DFT results

r²SCAN gives Yb3Ag2HgGe3 in Amm2 a unit cell volume (18 atoms) of 379.6 Å³ and a volume per atom of 21.09 Å³. PET-MAD-S 1.6+D3(BJ) (machine-learned potential) gives Sb2STe2 in P3m1 a unit cell volume of 444.5 Å³ and a number of atoms in the cell of 15. DFT-LDA gives NaCl-type strontium monoselenide a unit cell volume (8 atoms) of 231.4 Å³. r²SCAN predicts that KCuI2 in I-42d has a unit cell volume (Z = 4) of 566.0 Å³. DFT-LDA gives In4Bi3Sb in P-43m a unit cell volume of 284.6 Å³ and a number of formula units Z of 1. SevenNet-l3i5 (machine-learned potential) gives Rb2Na2ThO4 in C2/m a volume of the unit cell (Z = 2) of 364.5 Å³. WC predicts that D022 MoNi3 in I4/mmm has a cell volume of 91.44 Å³ and a number of formula units Z of 2. GGA-PBEsol predicts that TiRhCuAl in F-43m has a unit-cell volume (Z = 4) of 218.3 Å³.